Computed values

[r2SCAN with spin–orbit coupling] PrPdP (space group No. 194) (remark: The undoped crystal's own electrons and holes change the coefficient by 10 μV/K or more up to 10²¹ per cm³ at 300 K, up to 10²¹ at 600 K and up to 10²¹ at 900 K, and the second set's often at heavier doping and lower temperature too. Those values, of which some even have their sign reversed, hang on the overlap, and on giving electrons and holes the same relaxation time. r2SCAN can close a real gap. In the DFT code and without spin-orbit coupling, HSE06 gives these bands no gap): σaa/τ at zero doping and T = 300 K = 200 ×10¹⁸ per Ω m s, σaa/τ at zero doping and T = 600 K = 200 ×10¹⁸ per Ω m s, σaa/τ at zero doping and T = 900 K = 200 ×10¹⁸ per Ω m s, intrinsic c-axis conductivity normalised by the relaxation time τ at 300 K = 44 ×10¹⁸ per Ω m s, intrinsic c-axis conductivity normalised by the relaxation time τ at 600 K = 47 ×10¹⁸ per Ω m s, intrinsic c-axis conductivity normalised by the relaxation time τ at 900 K = 52 ×10¹⁸ per Ω m s